Computed values

| Crystal | Space group | Case | Functional | Remark | Result | lab value |
|---|---|---|---|---|---|---|
| monoclinic intermetallic CoNi₂RhIr | P2₁/m, No. 11 | - | DFT (r2SCAN) | - | magnetic polarization J 0.90 T; spin polarisation at the Fermi level -34 % | - |
| tetragonal Ba₁₀NiTi₈NbO₃₀ | I4/mmm, No. 139 | - | r2SCAN+U | - | E_form -3.27 eV atom⁻¹ | - |
| orthorhombic dimolybdenum carbide | - | dilute Si dopant | DFT (r2SCAN) | it replaces Mo; with a chemical potential of -0.08 eV for the replaced atom | solution enthalpy referenced to the pure solute element 1.88 eV | - |
| trigonal strontium cadmium phosphide SrCd₂P₂ | P3̄m1, No. 164 | mobile holes (h⁺) | r2SCAN+SOC | - | largest ratio of power factor to scattering time at 300 K with a thermopower of at least 100 μV/K in magnitude 9.8 ×10¹⁰ W/(m K² s) | - |
| trigonal actinium scandium iridium oxide AcScIrO₆ | P312, No. 149 | - | DFT (r2SCAN) | - | unsigned on-site spin magnetic moment (Ir, w/ SOC) 1.11 μB; unsigned on-site spin magnetic moment (O, w/ SOC) 0.16 μB | - |
| trigonal iron(II) iodide | P3̄m1, No. 164 | - | DFT (r2SCAN) | - | E_form -0.33 eV atom⁻¹ | formation enthalpy = -116 kJ/mol (trigonal) |
| tetragonal intermetallic FeRh₄Zn₂Sn | P4/mmm, No. 123 | - | DFT (r2SCAN) | - | shear modulus 92.1 GPa; Young's modulus 240 GPa; Poisson's ratio 0.30; density 10.6 g/cm³; hydrostatic bulk modulus 201 GPa; universal anisotropy index A^U 0.28 | - |
| monoclinic ordered Ba₀.₅Sr₀.₅Sb | Cm, No. 8 | - | hybrid DFT (HSE06) | - | calculated E_gap 0.00 eV | - |
| Rb2PdF2I2 | Pmm2 | - | TM | - | E_form -1.66 eV atom⁻¹ | - |
| Lu2In2Se5S | Cm | - | rVV10 | - | electron effective mass 0.12 m_0 | - |
| amorphous B50C50 at 2.099 g/cm³ | - | - | r2SCAN+rVV10 | a learned potential made the glass | harmonic phonon specific heat at 500 K 1.51 kJ/(kg K); harmonic phonon specific heat at 600 K 1.67 kJ/(kg K) | - |
| WSeS | P-3m1 | electrons | HSE06+SOC | - | thermopower at 600 K for a doping level of 1e+18 cm⁻³ -664 μV/K; thermopower at 600 K for a doping level of 1e+19 cm⁻³ -466 μV/K; thermopower at 600 K for a doping level of 1e+20 cm⁻³ -273 μV/K; thermopower at 600 K for a doping level of 1e+21 cm⁻³ -116 μV/K | - |
| monoclinic C₁₂H₁₈N₂O₂ | P2₁/c, No. 14 | - | r2SCAN+rVV10 | - | N 2p electron count per atom (filled states) 3.4; centroid of the occupied N 2p PDOS (E_VBM = 0) -4.96 eV | - |
| Pt2SiGe3 | P3m1 | - | hybrid DFT (HSE06) | - | average DOS within approximately ±0.2 eV of the Fermi level 0.287 states/eV per atom | - |
| K₃OI(100) (Pm3̄m)/Cu₂ZnSnS₄(100) (I4̄) heterojunction | - | - | r2SCAN+rVV10 with HSE06 band edges | - | VBO (K₃OI − Cu₂ZnSnS₄) -1.16 eV; CBO (K₃OI − Cu₂ZnSnS₄) -0.130 eV | - |
| BaHf(PO4)2 | C2/m | interstitial Ba | hybrid DFT (HSE06) | further charges may be stable | (2+/+) defect level above the top of the valence band 6.13 eV; (2+/+) defect level below the bottom of the conduction band 0.70 eV; (+/0) defect level above the top of the valence band 6.36 eV; (+/0) defect level below the bottom of the conduction band 0.46 eV | - |